{"compound": "intermetallic Pt5NiZn4", "space_group": "P4/mmm", "method": "PET-OMat-S (machine-learned potential)", "conventional cell volume [Å³]": 143.7, "number of atoms in the cell": 10}
{"compound": "Li2BiNbS6", "space_group": "R-3", "method": "GGA-PBEsol", "unit cell volume (hexagonal axes) [Å³]": 615.3, "number of formula units Z": 3, "volume per atom [Å³]": 20.51}
{"compound": "TiWCN", "space_group": "P3", "method": "GGA-PBE", "unit cell volume (12 atoms) [Å³]": 131.3, "volume per atom [Å³]": 10.95}
{"compound": "Sr3N2", "space_group": "C2/m", "method": "HSE06", "unit cell volume [Å³]": 636.1, "number of atoms in the cell": 30}
{"compound": "chromium molybdenum boride (Cr2MoB12)", "space_group": "Immm", "method": "SevenNet-0 (machine-learned potential)", "unit cell volume (Z = 2) [Å³]": 235.1}
{"compound": "Pa2Ni9P", "space_group": "Pmmm", "method": "r²SCAN", "unit-cell volume (12 atoms) [Å³]": 156.2}
{"compound": "GaAl3P3As", "space_group": "P3m1", "method": "GFN1-xTB (tight binding)", "volume of the unit cell [Å³]": 173.5, "number of formula units Z": 1, "volume per atom [Å³]": 21.68}
{"compound": "scandium aluminum nitride (Sc3AlN)", "space_group": "Pm-3m", "method": "r²SCAN", "unit-cell volume [Å³]": 85.35, "number of atoms in the cell": 5}
{"compound": "MoSSe", "space_group": "P21/m", "method": "rVV10", "unit cell volume (6 atoms) [Å³]": 120.9}
{"compound": "Ta2Mo2SeTe7", "space_group": "Pm", "method": "rVV10", "unit cell volume [Å³]": 318.3, "number of atoms in the cell": 12}
{"compound": "potassium vanadium oxide (KV2O5)", "space_group": "C2/m", "method": "r²SCAN", "cell volume V [Å³]": 402.2, "number of atoms in the cell": 32}
{"compound": "TlCu3Ti2Te5", "space_group": "Cmcm", "method": "r²SCAN", "unit cell volume [Å³]": 1078, "number of atoms in the cell": 44}
{"compound": "calcium aluminum gallium telluride (CaAlGaTe4)", "space_group": "Ama2", "method": "PET-OMat-S (machine-learned potential)", "unit cell volume [Å³]": 907.1, "number of formula units Z": 4}
{"compound": "intermetallic AgAl", "space_group": "R-3m", "method": "GGA-PBE", "volume of the unit cell (hexagonal axes, Z = 6) [Å³]": 204.5}
{"compound": "Mg2ZnP3H3", "space_group": "C2", "method": "HSE06", "unit cell volume (36 atoms) [Å³]": 630.0}
{"compound": "KLiPtBr6", "space_group": "P312", "method": "r2SCAN+rVV10", "unit-cell volume (9 atoms) [Å³]": 274.2}
{"compound": "intermetallic Au5Sn", "space_group": "C2/m", "method": "GGA-PBEsol", "volume of the conventional unit cell (Z = 2) [Å³]": 214.6, "volume per atom [Å³]": 17.89}
{"compound": "GeOF2", "space_group": "C2/m", "method": "r2SCAN+rVV10", "unit cell volume [Å³]": 207.2, "number of atoms in the cell": 16, "volume per atom [Å³]": 12.95}
{"compound": "Ta7Cu6", "space_group": "R-3m", "method": "GGA-PBEsol", "unit cell volume (hexagonal axes) [Å³]": 572.5, "number of formula units Z": 3}
{"compound": "Co2Pt5Ge3Si5", "space_group": "R3m", "method": "r²SCAN", "unit cell volume (hexagonal axes) [Å³]": 722.6, "number of atoms in the cell": 45}
{"compound": "In6TeS12", "space_group": "R-3", "method": "r²SCAN", "remark": "doubtful: it relaxed to a cell whose proportions differ from the given one's by over 8%", "unit cell volume (hexagonal axes) [Å³]": 1413, "number of formula units Z": 3, "volume per atom [Å³]": 24.78}
{"compound": "TiMo2S2Se4", "space_group": "P3m1", "method": "rev-vdW-DF2", "conventional cell volume (Z = 1) [Å³]": 184.1}
{"compound": "InAl5N6", "space_group": "P31m", "method": "GGA-PBEsol", "unit-cell volume (12 atoms) [Å³]": 134.1}
{"compound": "CsCuPdF6", "space_group": "Imma", "method": "r²SCAN", "volume of the unit cell [Å³]": 578.9, "number of formula units Z": 4, "volume per atom [Å³]": 16.08}